Within r2SCAN + spin-orbit coupling, free holes in monoclinic Al10PtBa3O20 [C2/m] is found to have a largest ratio of power factor to scattering time at 300 K of 6.0 ×10¹⁰ W/(m K² s), a largest ratio of power factor to scattering time at 600 K of 6.4 ×10¹⁰ W/(m K² s) and a largest ratio of power factor to scattering time at 900 K of 5.7 ×10¹⁰ W/(m K² s).
Within r2SCAN + spin-orbit coupling, free holes in rhombohedral Al2SrSb2 [R-3m] (remark: The undoped crystal's own electrons and holes change the coefficient by 10 μV/K or more up to 10¹⁸ per cm³ at 300 K, up to 10¹⁹ at 600 K and up to 10¹⁹ at 900 K, and the second set's often at heavier doping and lower temperature too. Those values, of which some even have their sign reversed, hang on the gap, and on giving electrons and holes the same relaxation time. r2SCAN usually makes a gap too narrow. HSE06 gives these bands a gap of 0.29 eV) is found to have a peak thermoelectric power factor per relaxation time at 600 K for a thermopower magnitude of 100 μV/K or more of 4.9 ×10¹⁰ W/(m K² s) and a peak thermoelectric power factor per relaxation time at 900 K for a thermopower magnitude of 100 μV/K or more of 8.5 ×10¹⁰ W/(m K² s).
Within HSE06 + spin-orbit coupling, holes in Na4Ti5O12 [C2/m] is found to have a largest ratio of power factor to scattering time at 300 K of 11 ×10¹⁰ W/(m K² s).
Free holes in spinel Rh2MgO4 was studied in r2SCAN + spin-orbit coupling (remark: The undoped crystal's own electrons and holes change the coefficient by 10 μV/K or more up to 10¹⁸ per cm³ at 900 K, and the second set's often at heavier doping and lower temperature too. Those values hang on the gap, and on giving electrons and holes the same relaxation time. r2SCAN usually makes a gap too narrow. HSE06 gives these bands a gap of 3.12 eV; The holes are so heavy that they may hop rather than move in bands, which the calculation assumes), where its largest ratio of power factor to scattering time at 300 K equals 17 ×10¹⁰ W/(m K² s), its largest ratio of power factor to scattering time at 600 K equals 18 ×10¹⁰ W/(m K² s) and its largest ratio of power factor to scattering time at 900 K equals 16 ×10¹⁰ W/(m K² s).
Within r2SCAN + spin-orbit coupling, free holes in rhombohedral SnCdO3 is found to have a largest ratio of power factor to scattering time at 300 K of 33 ×10¹⁰ W/(m K² s), a largest ratio of power factor to scattering time at 600 K of 38 ×10¹⁰ W/(m K² s) and a largest ratio of power factor to scattering time at 900 K of 40 ×10¹⁰ W/(m K² s).
Within HSE06 + spin-orbit coupling, free holes in monoclinic Cd2P3I [C2/c] is found to have a peak thermoelectric power factor per relaxation time at 300 K for a thermopower magnitude of 100 μV/K or more of 9.1 ×10¹⁰ W/(m K² s).
Within r2SCAN + spin-orbit coupling, free holes in orthorhombic SnSrOTe [Pnma] is found to have a largest ratio of power factor to scattering time at 300 K of 5.1 ×10¹⁰ W/(m K² s), a largest ratio of power factor to scattering time at 600 K of 14 ×10¹⁰ W/(m K² s) and a largest ratio of power factor to scattering time at 900 K of 25 ×10¹⁰ W/(m K² s).
Electrons in NaTbSe2 [R-3m] was studied in r2SCAN + spin-orbit coupling, where its largest ratio of power factor to scattering time at 300 K equals 12 ×10¹⁰ W/(m K² s), its largest ratio of power factor to scattering time at 600 K equals 34 ×10¹⁰ W/(m K² s) and its largest ratio of power factor to scattering time at 900 K equals 61 ×10¹⁰ W/(m K² s).